| crystal | space group | theory | result | experiment |
|---|---|---|---|---|
| PbB$_{4}$O$_{7}$ (lead tetraborate) | #31 | optB88-vdW | enthalpy of formation -2.45 eV per atom | formation enthalpy = -2858 kJ/mol (298 K) |
| Hf$_{4}$C$_{2}$BiP | #187 | r2SCAN meta-GGA | ε$_{2}$^inter(0.5 eV) 41; ε$_{2}$^inter(0.75 eV) 34; ε$_{2}$^inter(1 eV) 44; ε$_{2}$^inter(1.25 eV) 39; ε$_{2}$^inter(1.5 eV) 30; ε$_{2}$^inter(2 eV) 16 | - |